rock salt AsY by r2SCAN (remark: doubtful) → electron-phonon coupling strength λ 0.088, electronic mean free path at T = 300 K 32.27 nm
rock-salt ScSb (Fm-3m) by PBEsol → electron-phonon coupling strength λ 0.116, electronic mean free path at T = 300 K 25.60 nm